crystal  symmetry  method  remark  total spin moment [μB/formula unit]
Zn$_3$TeSe$_2$  Imm2, orthorhombic  r2SCAN+rVV10  -  0.00
CsRb$_2$Fe$_2$F$_9$  P6$_3$/mmc, hexagonal  DFT-r2SCAN  another spin order may be lower  10.00
Ti$_3$Ni$_{12}$Al  Im-3m, cubic  DFT-r2SCAN  -  0.00
KNaMnH$_6$  P4/nmm, tetragonal  DSH  another spin order may be lower  3.00
Cr3CuZn4  Im-3m  DFT-PBEsol  -  0.00
ThRu$_2$P$_2$  Pnma, orthorhombic  DFT-r2SCAN  -  0.00
CaZnMnO$_4$  I4mm, tetragonal  mBJ  -  0.00
Mn2Ir3PdAu  Cmmm  DFT-r2SCAN  -  0.00
Ni4Al3Ge  R3  DFT-r2SCAN  -  0.00
FePt  Pm-3m  DFT-PBE  not the ground state  3.46
CsNiCl$_3$  P6$_3$/mmc, hexagonal  r2SCAN+U+rVV10  -  0.00
Ac3ThBi4  C2/m  DFT-r2SCAN  -  0.00
TaWTe$_2$  P-6, hexagonal  rev-vdW-DF2  -  0.00
K2Na3Mn2I9  R3  DFT-r2SCAN  -  0.00
RbCr2PS  I4mm  DFT-r2SCAN  -  0.00
Cs$_8$TeSe$_3$  Pm-3m, cubic  DFT-r2SCAN  -  0.00